Simulation summary

With r2SCAN, we obtain for In4MnSr (Cmcm) an energy above the convex hull of 46 meV atom⁻¹, a cohesive energy Ec of 2.73 eV per atom, a Fermi-level density of states of 0.40 per eV per atom, a Sommerfeld parameter γ from the bare DOS at EF of 5.70 mJ/(mol K²) and a volumetric mass density of 6.50 g/cc.
With r2SCAN, we obtain for MgAu14Ga (P4/mmm) an energy above the convex hull of 26 meV atom⁻¹, a cohesive energy Ec of 3.39 eV per atom, a Fermi-level density of states of 0.33 per eV per atom, a Sommerfeld parameter γ from the bare DOS at EF of 12.3 mJ/(mol K²), a volumetric mass density of 17.05 g/cc and a spin-orbit-corrected formation energy per atom of -0.112 eV per atom.